Calculated properties

According to r²SCAN, intermetallic SrCa2Zn (No. 62) has an avg. Bader charge (Sr) of 1.07 e, an avg. Bader charge (Ca) of 0.86 e and an avg. Bader charge (Zn) of -2.79 e. According to r²SCAN, a neutral Sn vacancy (site 2 of 3) in Sn3Ge7Si2 (No. 8) (36-atom cell) has a density of states within about 0.4 eV of the Fermi energy of 0.180 states/eV per atom. According to HSE06, a Li atom occupying a Zn lattice site in La3ZnAlS7 (lanthanum zinc aluminum sulfide) (No. 173) has a (+1/-1) defect level above the top of the valence band of 0.50 eV and a (+1/-1) defect level below the bottom of the conduction band of 2.81 eV. At the r²SCAN+rVV10 level, Tl6SeSF2 (No. 1) shows a calculated minimum direct band gap of 1.09 eV and a calculated band-gap energy (incl. SOC) of 0.78 eV. At the HSE06 + SOC level, hole transport in luzonite-type Ga3AlAs4 shows a 900 K Seebeck coefficient when doped to 1e+18 carriers per cubic centimeter of 633 μV/K, a 900 K Seebeck coefficient when doped to 1e+19 carriers per cubic centimeter of 436 μV/K, a 900 K Seebeck coefficient when doped to 1e+20 carriers per cubic centimeter of 249 μV/K and a 900 K Seebeck coefficient when doped to 1e+21 carriers per cubic centimeter of 109 μV/K. According to GAM, Cr7Ge (chromium germanide) (No. 200) has a density of states within about 0.2 eV of the Fermi energy of 0.938 states/eV per atom. According to r²SCAN, Y3Pd2AgIn3 (P-62m) has a Δ_SC of 0.022 meV, a London magnetic penetration depth of 64 nm, a SC coherence length (ξ) of 3100 nm, a γ (with electron-phonon mass enhancement) of 16 mJ/(K² mol of formula units), a N_↑(E_F) + N_↓(E_F) of 0.56 per eV per atom and an unscreened plasma energy ħω_pl of 3.6 eV. At the r²SCAN level, stannite-type Cu2ZnSiSe4 shows a powder SHG coefficient of 26.0 pm/V, a d_max for E(2ω) ∥ E(ω) of 35.5 pm/V and a Miller's delta of 0.064 pm/V. At the HSE06 + SOC level, hole transport in Ca2ZnSb2 (calcium zinc antimonide) (No. 36) shows a peak τ-scaled power factor σS²/τ at 300 K of 3.1 ×10¹⁰ W/(m K² s), a peak τ-scaled power factor σS²/τ at 600 K of 9.7 ×10¹⁰ W/(m K² s) and a peak τ-scaled power factor σS²/τ at 900 K of 18 ×10¹⁰ W/(m K² s). According to PBEsol, Cs3TaS2Se2 (Fmm2) (-1% biaxial strain in the (001) plane) has a calculated smallest direct gap of 2.516 eV. At the r²SCAN level, the (100) surface of intermetallic TbCu4Al8 (No. 139) (top layer TbAl4, then Al) shows a workfunction of 3.99 eV. According to r²SCAN, ScNb3C3 (scandium niobium carbide) (No. 1) has a formation enthalpy of -0.73 eV atom⁻¹. At the r²SCAN level, TiVIr2 (Amm2) shows a cell volume per atom of 14.3 Å³/atom. According to PBEsol, Sn5C3 (tin carbide) (No. 121) has a lowest zone-center optical phonon frequency (negative if imaginary) of 76.30 cm^-1. According to r²SCAN+rVV10, RhTe6I3 (No. 167) has a K/G of 2.14, a longitudinal wave velocity of 2.30 km s⁻¹, a shear wave velocity of 1.23 km s⁻¹, an average sound speed v_avg of 1.38 km s⁻¹, a Θ_D of 126 K and a minimum lattice thermal conductivity of 0.25 W/mK. At the PBEsol level, Cu3Sn2S2 (copper tin sulfide) (No. 166) shows an elastic stiffness constant C33 of 149.9 GPa, an elastic stiffness constant C44 of 19.42 GPa, a Voigt-Reuss-Hill Poisson ratio ν_VRH of 0.330, a longitudinal sound velocity v_l (polycrystalline) of 3.768 km s⁻¹, a transverse acoustic velocity v_T in polycrystalline form of 1.897 km s⁻¹ and a Debye temperature derived from elastic moduli of 245.6 K. At the PBEsol level, BaSrSi (barium strontium silicide) (No. 216) shows a lowest zone-center optical phonon frequency (negative if imaginary) of 96.99 cm^-1. According to PBEsol, intermetallic W2CuAl5 (No. 123) has a compression modulus of 165 GPa. According to r²SCAN, CaV2O6 (C2/c) has a mean Ca on-site force constant of 128 N/m, a mean V on-site force constant of 783 N/m and a mean O on-site force constant of 257 N/m. At the r²SCAN+rVV10 level, CuPtTe4 (P2/m) shows a N(E_F) including spin-orbit coupling of 0.51 per eV per atom. At the r²SCAN+rVV10 level, a Fe atom occupying a Si lattice site in Mn5Si3-type Zr5Si3 (1 in 12) (remark: doubtful: it includes the strain energy of another functional's geometry) shows a substitutional energy of 3.01 eV. According to r²SCAN+rVV10, Fm-3m CaSe(100) on P63/mmc InGaO3(11-20) has an ideal work of separation of 1.73 J/m^2, a minimum atom–atom distance between film and substrate of 2.30 Å and an interface dipole potential step ΔV of -0.32 eV. At the r²SCAN+rVV10 level, NaTlO2(10-14)/ScAuSn(100) shows an ideal work of separation of 1.40 J/m^2 and a minimum atom–atom distance between film and substrate of 1.99 Å. At the r²SCAN+U shifted to the HSE06 gap level, LiAgMnCl4 (lithium silver manganese chloride) (No. 74) shows a n_a(589 nm) of 1.81, a n (E ∥ b, λ = 589 nm) of 1.83 and a n (E ∥ c, λ = 589 nm) of 1.83. According to r²SCAN, intermetallic AuBe12 (No. 139) has an ε″ (interband, 3 eV) of 24 and an ε″ (interband, 5 eV) of 11. At the r²SCAN+rVV10 level, Ba2SbO2SBr (P21/m) shows a cell volume per atom of 25.7 Å³/atom. According to r²SCAN + SOC, C12H11ClO4S (P-1) has a VB spin splitting of 0.00 meV, a k-linear spin-splitting coefficient of the valence band of 0.00 eV Å, a conduction-band spin splitting of 0.00 meV and a coefficient α of the linear-in-k spin splitting in the conduction band of 0.00 eV Å. At the r²SCAN+rVV10 and r²SCAN level, BiSe2 (bismuth selenide) (No. 12) shows an electron Fröhlich coupling constant of 0.508, a polaron binding energy for electrons of 8.1 meV, an electron polaron mass of 0.18 m0, a hole polaron coupling constant (Froehlich alpha) of 0.791 and a hole polaron stabilization energy of 13 meV. According to r²SCAN, intermetallic W2Cu3Ga8 (No. 220) has a minimum copper–gallium bond distance d_min of 2.55 Å and a minimum tungsten–gallium bond distance d_min of 2.56 Å. At the r²SCAN level, intermetallic ScTiGa (No. 129) shows a minimum titanium–gallium bond distance d_min of 2.76 Å and a minimum scandium–gallium bond distance d_min of 2.84 Å. At the r²SCAN level, intermetallic La8Ag2Sn (No. 12) shows an absorption cross section per particle volume (C_abs/V) for a small sphere immersed in water, 400 to 700 nm of 20 μm²/μm³ and an absorption cross section per particle volume (C_abs/V) for a small sphere immersed in water, 700 to 1350 nm of 3.9 μm²/μm³. According to PBEsol, intermetallic ZrMnRh2 (No. 123) has a formation enthalpy of -0.55 eV atom⁻¹.